Computed values

Within G0W0 with the Wannier-Mott model (from r2SCAN), triclinic RuSi₄P₄ (P1) is found to have a lowest G₀W₀-BSE excitation energy at Q = 0 of 2.37 eV. rocksalt barium monoselenide was studied in G0W0 with the Bethe-Salpeter equation (from r2SCAN), where its lowest G₀W₀-BSE excitation energy at Q = 0 equals 3.56 eV and its theoretical binding energy of the exciton associated with the optical gap equals 0.24 eV. orthorhombic In₃LuSr₂O₈ (Pmn2₁) was studied in G0W0 with the Wannier-Mott model (from r2SCAN), where its lowest G₀W₀-BSE excitation energy at Q = 0 equals 4.27 eV. Within G0W0 with the Bethe-Salpeter equation (from r2SCAN), orthorhombic SnSrNa₂Se₄ (Fmm2) is found to have a lowest G₀W₀-BSE excitation energy at Q = 0 of 3.04 eV and a theoretical binding energy of the exciton associated with the optical gap of 0.32 eV.